Within DFT (r2SCAN), hexagonal Ti2NSb (space group P63/mmc) is found to have a computed bandgap energy of 0.00 eV.
rhombohedral Pb2ScPaS6 (space group R3) was studied in hybrid DFT (HSE06), where its computed bandgap energy equals 2.40 eV.
Within DFT-PBEsol, orthorhombic ordered W0.5Mo0.5 (space group Cmmm) (at the lattice parameters of TaMo) is found to have a computed bandgap energy of 0.00 eV.
Within hybrid DFT (HSE06), CuMg2GaS4 (space group Pmn21) is found to have a computed bandgap energy of 3.06 eV.
Within hybrid DFT (HSE06), a random solid solution of Bi2Te2Se0.4S0.6 (space group R-3m) is found to have a computed bandgap energy of 0.73 eV.
monoclinic FeTi6S12 (space group C2/m) was studied in hybrid DFT (HSE06), where its computed bandgap energy equals 0.00 eV.
Within hybrid DFT (HSE06), monoclinic Ba6Y2Fe4O15 (space group P2/c) is found to have a computed bandgap energy of 4.07 eV.
monoclinic Ag3Cd2RuO6 (space group C2/m) was studied in hybrid DFT (HSE06), where its computed bandgap energy equals 1.67 eV.
orthorhombic PtF4 (space group Cmce) was studied in hybrid DFT (HSE06), where its computed bandgap energy equals 1.94 eV.
Within DFT (r2SCAN), SrS2O6 (space group R-3) is found to have a computed bandgap energy of 5.66 eV.
When In0.2Ga0.8As (alloy, F-43m) is measured, the band gap is 1.13 eV (film, 300 K, direct, epitaxial single crystal on (100) GaAs, n = 1e17 to 1e18 cm-3, electroreflectance). Within r2SCAN+rVV10, monoclinic ordered In0.2Ga0.8As (space group P21) is found to have a computed bandgap energy of 0.83 eV.
Cs3LiU2S6 (space group C2/m) was studied in hybrid DFT (HSE06), where its computed bandgap energy equals 2.34 eV.
orthorhombic ordered Fe2Si1.5Ge1.5 (space group C222) was studied in hybrid DFT (HSE06), where its computed bandgap energy equals 0.79 eV.
Sc3O2N (space group Immm) was studied in hybrid DFT (HSE06), where its computed bandgap energy equals 0.00 eV.
tetragonal Y2Pd3AgSn4 (space group P-4m2) was studied in DFT (r2SCAN), where its computed bandgap energy equals 0.00 eV.
SrCaPd2Si2 (space group P4mm) was studied in MS-PBEl, where its computed bandgap energy equals 0.00 eV.